First-principles data

With r2SCAN+rVV10, we obtain for chalcopyrite magnesium silicon arsenide (#122) a density of 3.63 g/cm³, an energy above competing phases of -22 meV/atom and a cohesive energy of 3.60 eV/atom.